Calculated properties

When InNTiZr (P-3m1) is calculated with r²SCAN, the σ_abs/V for a small spherical nanoparticle in water at λ = 400–700 nm is 15 μm²/μm³ and the σ_abs/V for a small spherical nanoparticle in water at λ = 700–1350 nm is 4.3 μm²/μm³.
When MgSc2Se3 (Immm) is calculated with r²SCAN, the σ_abs/V for a small spherical nanoparticle in water at λ = 400–700 nm is 16 μm²/μm³ and the σ_abs/V for a small spherical nanoparticle in water at λ = 700–1350 nm is 21 μm²/μm³.
When N₅Ti₆ (C2/m) is calculated with r²SCAN, the σ_abs/V for a small spherical nanoparticle in water at λ = 400–700 nm is 22 μm²/μm³ and the σ_abs/V for a small spherical nanoparticle in water at λ = 700–1350 nm is 3.3 μm²/μm³.
When CuNi₈Sc₃ (R3m) is calculated with r²SCAN, the σ_abs/V for a small spherical nanoparticle in water at λ = 400–700 nm is 17 μm²/μm³ and the σ_abs/V for a small spherical nanoparticle in water at λ = 700–1350 nm is 3.9 μm²/μm³.
When CuRh₂Zr (P4/mmm) is calculated with r²SCAN, the σ_abs/V for a small spherical nanoparticle in water at λ = 400–700 nm is 7.2 μm²/μm³ and the σ_abs/V for a small spherical nanoparticle in water at λ = 700–1350 nm is 4.5 μm²/μm³.
When AsPdSr (P6₃/mmc) is calculated with r²SCAN, the σ_abs/V for a small spherical nanoparticle in water at λ = 400–700 nm is 28 μm²/μm³ and the σ_abs/V for a small spherical nanoparticle in water at λ = 700–1350 nm is 8.4 μm²/μm³.
We ran r2SCAN+rVV10 on BiSbTe (Pnma) and found that its σ_abs/V for a small spherical nanoparticle in water at λ = 400–700 nm is 8.8 μm²/μm³ and its σ_abs/V for a small spherical nanoparticle in water at λ = 700–1350 nm is 2.1 μm²/μm³.
When HfRhGe2 (Pbam) is calculated with r²SCAN, the σ_abs/V for a small spherical nanoparticle in water at λ = 400–700 nm is 12 μm²/μm³ and the σ_abs/V for a small spherical nanoparticle in water at λ = 700–1350 nm is 5.7 μm²/μm³.
We ran r²SCAN on NiP₂W (P6₃/mmc) and found that its σ_abs/V for a small spherical nanoparticle in water at λ = 400–700 nm is 10 μm²/μm³ and its σ_abs/V for a small spherical nanoparticle in water at λ = 700–1350 nm is 5.5 μm²/μm³.
We ran r²SCAN on BaSr₃Zn (Pm-3m) and found that its σ_abs/V for a small spherical nanoparticle in water at λ = 400–700 nm is 56 μm²/μm³ and its σ_abs/V for a small spherical nanoparticle in water at λ = 700–1350 nm is 9.2 μm²/μm³.
When O₆RhSr₂Zr (Fm-3m) is calculated with r²SCAN, the σ_abs/V for a small spherical nanoparticle in water at λ = 400–700 nm is 2.4 μm²/μm³ and the σ_abs/V for a small spherical nanoparticle in water at λ = 700–1350 nm is 1.3 μm²/μm³.
We ran r²SCAN on AlTi₂V₂ (I4/mmm) and found that its σ_abs/V for a small spherical nanoparticle in water at λ = 400–700 nm is 12 μm²/μm³ and its σ_abs/V for a small spherical nanoparticle in water at λ = 700–1350 nm is 4.1 μm²/μm³.
When As₃Ca₃Pt₂ (Cmcm) is calculated with r²SCAN, the σ_abs/V for a small spherical nanoparticle in water at λ = 400–700 nm is 15 μm²/μm³ and the σ_abs/V for a small spherical nanoparticle in water at λ = 700–1350 nm is 6.2 μm²/μm³.
When LaCuSn (F-43m) is calculated with r²SCAN, the σ_abs/V for a small spherical nanoparticle in water at λ = 400–700 nm is 13 μm²/μm³ and the σ_abs/V for a small spherical nanoparticle in water at λ = 700–1350 nm is 4.3 μm²/μm³.
We ran r2SCAN+rVV10 on SY₂ (P-3m1) and found that its σ_abs/V for a small spherical nanoparticle in water at λ = 400–700 nm is 31 μm²/μm³ and its σ_abs/V for a small spherical nanoparticle in water at λ = 700–1350 nm is 6.8 μm²/μm³.
When Au₆HfSc (C2/m) is calculated with r²SCAN, the σ_abs/V for a small spherical nanoparticle in water at λ = 400–700 nm is 19 μm²/μm³ and the σ_abs/V for a small spherical nanoparticle in water at λ = 700–1350 nm is 5.3 μm²/μm³.
When Cu₄Sb₄Sr₃ (Immm) is calculated with r²SCAN, the σ_abs/V for a small spherical nanoparticle in water at λ = 400–700 nm is 9.6 μm²/μm³ and the σ_abs/V for a small spherical nanoparticle in water at λ = 700–1350 nm is 3.3 μm²/μm³.
When SiTe₂Ti₆ (P-62m) is calculated with r²SCAN, the σ_abs/V for a small spherical nanoparticle in water at λ = 400–700 nm is 18 μm²/μm³ and the σ_abs/V for a small spherical nanoparticle in water at λ = 700–1350 nm is 3.9 μm²/μm³.
We ran r²SCAN on Mo₃RuV₂ (I4₁/amd) and found that its σ_abs/V for a small spherical nanoparticle in water at λ = 400–700 nm is 8.1 μm²/μm³ and its σ_abs/V for a small spherical nanoparticle in water at λ = 700–1350 nm is 3.9 μm²/μm³.
When Al₂GeSi₃W₃ (C2) is calculated with r²SCAN, the σ_abs/V for a small spherical nanoparticle in water at λ = 400–700 nm is 6.6 μm²/μm³ and the σ_abs/V for a small spherical nanoparticle in water at λ = 700–1350 nm is 2.7 μm²/μm³.
When La5Cu2Zn5 (C2/m) is calculated with r²SCAN, the σ_abs/V for a small spherical nanoparticle in water at λ = 400–700 nm is 26 μm²/μm³ and the σ_abs/V for a small spherical nanoparticle in water at λ = 700–1350 nm is 4.6 μm²/μm³.
When BaMg2Pt3 (P6/mmm) is calculated with r²SCAN, the σ_abs/V for a small spherical nanoparticle in water at λ = 400–700 nm is 27 μm²/μm³ and the σ_abs/V for a small spherical nanoparticle in water at λ = 700–1350 nm is 3.7 μm²/μm³.
We ran r²SCAN on Ca2PtSi3 (P6/mmm) and found that its σ_abs/V for a small spherical nanoparticle in water at λ = 400–700 nm is 11 μm²/μm³ and its σ_abs/V for a small spherical nanoparticle in water at λ = 700–1350 nm is 11 μm²/μm³.
When CaPd₆Sc (P4/mmm) is calculated with r²SCAN, the σ_abs/V for a small spherical nanoparticle in water at λ = 400–700 nm is 13 μm²/μm³ and the σ_abs/V for a small spherical nanoparticle in water at λ = 700–1350 nm is 6.1 μm²/μm³.
We ran r2SCAN+rVV10 on Bi₃Pd₂ (R-3c) and found that its σ_abs/V for a small spherical nanoparticle in water at λ = 400–700 nm is 16 μm²/μm³ and its σ_abs/V for a small spherical nanoparticle in water at λ = 700–1350 nm is 2.5 μm²/μm³.
We ran r²SCAN on Ag₂GaY (P6₃/mmc) and found that its σ_abs/V for a small spherical nanoparticle in water at λ = 400–700 nm is 18 μm²/μm³ and its σ_abs/V for a small spherical nanoparticle in water at λ = 700–1350 nm is 10 μm²/μm³.
We ran r²SCAN on CuIr₂ (P-3m1) and found that its σ_abs/V for a small spherical nanoparticle in water at λ = 400–700 nm is 10 μm²/μm³ and its σ_abs/V for a small spherical nanoparticle in water at λ = 700–1350 nm is 2.0 μm²/μm³.
We ran r²SCAN on PdPtSb₄ (P2₁/c) and found that its σ_abs/V for a small spherical nanoparticle in water at λ = 400–700 nm is 8.7 μm²/μm³ and its σ_abs/V for a small spherical nanoparticle in water at λ = 700–1350 nm is 2.5 μm²/μm³.
We ran r²SCAN on Ba₅Cu₂In (I4/mcm) and found that its σ_abs/V for a small spherical nanoparticle in water at λ = 400–700 nm is 38 μm²/μm³ and its σ_abs/V for a small spherical nanoparticle in water at λ = 700–1350 nm is 7.0 μm²/μm³.
When TiGeSi (C2/c) is calculated with r²SCAN, the σ_abs/V for a small spherical nanoparticle in water at λ = 400–700 nm is 10 μm²/μm³ and the σ_abs/V for a small spherical nanoparticle in water at λ = 700–1350 nm is 5.3 μm²/μm³.
We ran r²SCAN on NdPdSb (P6₃/mmc) and found that its σ_abs/V for a small spherical nanoparticle in water at λ = 400–700 nm is 15 μm²/μm³ and its σ_abs/V for a small spherical nanoparticle in water at λ = 700–1350 nm is 3.3 μm²/μm³.
We ran r²SCAN on CuRh₂Zr₃ (P4/mmm) and found that its σ_abs/V for a small spherical nanoparticle in water at λ = 400–700 nm is 21 μm²/μm³ and its σ_abs/V for a small spherical nanoparticle in water at λ = 700–1350 nm is 4.3 μm²/μm³.